## RbAgUS3 (space group Cmcm)
r2SCAN+rVV10 results
largest on-site spin moment (sphere-integrated): 1.94 μ_B
mean spin-splitting energy over the uppermost 1 eV of the occupied bands: 0.089 eV
mean spin-splitting energy over the first 1 eV of the unoccupied bands: 0.15 eV

## tetragonal La4YSb5 (space group I4/m, #87)
r2SCAN+rVV10 results
reflection dip wavelength λ_dip: 650 nm
R_min at the reflectivity dip: 36 %

## tetragonal Rb2ZnGeSe4 (space group I-42m, #121), evaluated at temperature T = 600 K
r2SCAN+rVV10 results
third- to second-order force ratio F3/F2 in percent at classical thermal displacements: 29
4ph percentage of the scattering rate of heat-carrying modes: 18
off-diagonal contribution to lattice thermal conductivity in percent: 15

## Ca2TiPbO6 (space group Fm-3m)
HSE results
electron band mass: 0.38 m₀

## monoclinic MgSiS3 (space group C2/c, #15)
HSE results
calculated energy gap: 3.13 eV

## glassy In0.68Ga0.2Zn0.12O1.44
r2SCAN+rVV10 results
remark: a learned potential made the glass
volumetric mass density: 6.548 g/cm3
Young's modulus (Y): 112.904 GPa
mean cation coordination number: 5.293
mean bond distance: 2.099 Å
formation energy relative to the pure elements: -1.809 eV atom⁻¹

## orthorhombic Zn(NH3)CO3 (space group Pna21, #33)
r2SCAN+rVV10 results
cV(298 K): 0.808 kJ/(kg K)

## GaAs
AMSET without the carriers' screening of phonons (r2SCAN's bands fitted to HSE06's, with spin-orbit coupling) results
thermoelectric power from AMSET for 10¹⁹ electrons/cm³ at 600 K: -109 μV K⁻¹
intrinsic electron–polar-phonon scattering rate at 600 K: 10.8 per ps
fraction of electron scattering due to polar phonons in the pure crystal at 600 K: 88 %

## tetragonal Sc2Ni2Zn (space group P4/mbm, #127)
r²SCAN results
dNN(Ni–Ni): 2.41 Å
first-neighbor distance r(Sc–Ni): 2.56 Å
first-neighbor distance r(Ni–Zn): 2.68 Å

## tetragonal Ti3Mo (space group P4/nmm, #129)
EAM (force field) results
remark: without LO-TO splitting
highest optical phonon frequency at Γ: 279 cm⁻¹

## hexagonal TiNbSi (space group P-62m, #189)
r²SCAN results
elastic stiffness C11: 307 GPa
elastic stiffness C12: 112 GPa
elastic stiffness C13: 125 GPa
elastic stiffness C33: 264 GPa
elastic stiffness C44: 111 GPa

## rhombohedral SrPd4O8 (space group R-3m, #166)
r²SCAN results
separation of the two highest valence bands in the VBM spin channel: 0.08 eV